Fm-3m RbI(100) on P42/nmc HfO2(001) / r²SCAN+rVV10 / work of separation W_sep 0.419 J/m^2 / shortest nearest-neighbour distance across the interface 2.97 Å / interface dipole potential step ΔV -1.46 eV
Cr (110)–anti-rutile-type Ti2N (101) interface / r²SCAN+rVV10 / work of separation W_sep 3.21 J/m^2 / work of adhesion (limited to the metal's work of cohesion) 3.21 J/m^2 / wetting angle 88.6 ° / interlayer distance at the interface 1.96 Å
Fm-3m VN(100) on P21/c MoO2(10-1), fit 2 / r²SCAN+rVV10 / work of separation W_sep 1.52 J/m^2 / shortest nearest-neighbour distance across the interface 1.95 Å / contact potential difference Φ(VN) − Φ(MoO2) -1.03 eV
cubic ScS (100) deposited on cubic ZrN (100) / r²SCAN+rVV10 / work of separation W_sep 0.967 J/m^2 / shortest nearest-neighbour distance across the interface 2.37 Å / contact potential difference Φ(ScS) − Φ(ZrN) 0.732 eV
tetragonal ZnSnAs2 (101) deposited on orthorhombic PdF4 (110) / r²SCAN+rVV10 / work of separation W_sep 1.36 J/m^2 / shortest nearest-neighbour distance across the interface 1.94 Å / interface dipole potential step ΔV -3.73 eV
tetragonal CdGeAs2 (110) deposited on monoclinic La2Si2O7 (001) / r²SCAN+rVV10 / work of separation W_sep 0.63 J/m^2 / shortest nearest-neighbour distance across the interface 1.89 Å / interface dipole potential step ΔV 0.44 eV
monoclinic ScAl3N4 (010) [wurtzite (11-20)] deposited on rhombohedral MgAl2Se4 (0001) / r²SCAN+rVV10 / work of separation W_sep 0.31 J/m^2 / shortest nearest-neighbour distance across the interface 2.99 Å / interface dipole potential step ΔV 0.11 eV
Fm-3m Ac(111) on P21/m Zn3Mo2O9(001) / r²SCAN+rVV10 (remark: this method failed a lab check: work of separation) / work of separation W_sep 3.37 J/m^2